Simulation summary

With DFT (r2SCAN), we obtain for Gd11O24Y5(110) surface (C2) (GdO2-terminated, with O, 2 Y, O, GdO2 and GdO3 beneath, from the bulk band edges) a surface ionization energy of 5.08 eV. Calculations on As2Te5 (C2/m) with r2SCAN + SOC (remark: The undoped crystal's own electrons and holes change the coefficient by 10 μV/K or more up to 10²⁰ per cm³ at 300 K, up to 10²⁰ at 600 K and up to 10²¹ at 900 K, and the second set's often at heavier doping and lower temperature too. Those values, of which some even have their sign reversed, hang on the overlap, and on giving electrons and holes the same relaxation time. r2SCAN can close a real gap. HSE06 gives these bands no gap) yield a undoped conductivity over relaxation time (third, 300 K) of 2.8 ×10¹⁸ per Ω m s, a undoped conductivity over relaxation time (third, 600 K) of 4.1 ×10¹⁸ per Ω m s and a undoped conductivity over relaxation time (third, 900 K) of 5.7 ×10¹⁸ per Ω m s. With DFT (r2SCAN), we obtain for a random substitutional alloy of Hf0.25Zr0.75 (P6_3/mmc) a mixing energy of 2.0 meV/atom, an interaction parameter of 0.010 eV per shared site, a density of 8.08 g/cm³ and a volume above Vegard's law of 0.0 %. With hybrid DFT (HSE06), we obtain for S3Ti2V (P6_322) a theoretical band gap of 0.00 eV. Calculations on NiAs-type IrSn with DFT-PBEsol (remark: without LO-TO splitting) yield a top optical phonon of 176 cm⁻¹. Calculations on CuMnTeS (R3m) with DFT (r2SCAN) yield a mean on site force constant (Cu) of 87 N/m, a mean on site force constant (Mn) of 101 N/m, a mean on site force constant (Te) of 111 N/m and a mean on site force constant (S) of 127 N/m. With DFT (r2SCAN), we obtain for theta-Ni2Si(10-10) surface (terminated by half a plane of Ni, with NiSi beneath) a tensile surface stress averaged over directions of 3.3 N/m. Calculations on F6NiPuTl (P-31c) with r2SCAN+U yield an electrons per atom (filled shells, Tl 6s) of 1.9, a band centre from the valence band top (filled shells, Tl 6s) of -3.94 eV, an electrons per atom (filled shells, Tl 6p) of 0.3, a band centre from the valence band top (filled shells, Tl 6p) of -5.35 eV, an electrons per atom (filled shells, Ni 3d) of 8.1 and a band centre from the valence band top (filled shells, Ni 3d) of -4.09 eV. Calculations on Ca2IP (R3m) with DFT (r2SCAN) yield a lowest optical phonon at the zone centre (negative if imaginary) of 56.39 cm⁻¹, a mean lattice thermal conductivity at 300 K of 2.169 W/(m K), a lattice thermal conductivity across the c axis at 300 K of 2.699 W/(m K), a lattice thermal conductivity along the c axis at 300 K of 1.110 W/(m K) and a mean lattice thermal conductivity at 300 K with a single isotope of each element of 2.179 W/(m K). Calculations on B2Mg3O8Pt (C2/m) (at 300 K) with DFT (r2SCAN) yield a lattice thermal conductivity of 24 W/(m K), an isotopically pure lattice thermal conductivity of 24 W/(m K), a lattice thermal conductivity in 100 nm grains of 14 W/(m K), a lattice thermal diffusivity of 8.7 mm²/s, an isochoric heat capacity of 2.73 MJ/(m³ K) and a heat capacity weighted anharmonic linewidth percent of frequency of 0.82. With r2SCAN + SOC, we obtain for CrCuRh6 (P4/mmm) an orbital moments (spins along c, Cu) of 0.007 μB and an orbital moments (spins along a, Cu) of 0.005 μB. Calculations on Al2Au2U (P4/nmm) with DFT (r2SCAN) yield a resistivity times mean free path along worst axis of 21.7 ×10⁻¹⁶ Ω m². Calculations on the C-C pair (CO–CO) in alpha-quartz O2Si with DFT (r2SCAN) (remark: the host may rearrange around C_O–C_O(+2)) yield a transition level above valence band (+2/0) of 1.27 eV. Calculations on the La–Ta antisite pair in La3O7Ta (P-1) (charge: 0) with DFT (r2SCAN) yield an energy to exchange two nearby atoms of 1.65 eV. With DFT (r2SCAN), we obtain for Cu2GeLaP (P4/nmm) (remark: metallic, and in good metals electrons carry most of the heat) a bulk over shear modulus of 1.90, a longitudinal sound speed of 5.10 km/s, a transverse sound speed of 2.84 km/s, a mean sound speed of 3.16 km/s, a Debye temperature of 364 K and a minimum lattice thermal conductivity of 0.90 W/(m K). Calculations on S2Zr (Fd-3m) with DFT-PBEsol yield a volume of 22.7 Å³ per atom.